Calculated properties

r2SCAN+rVV10 run on PtCoSb6 in No. 12 finished: cell volume V (32 atoms) = 791.4 Å³
DFT (r2SCAN) run on MnBe3 in P4/mmm finished: cell volume V (4 atoms) = 34.64 Å³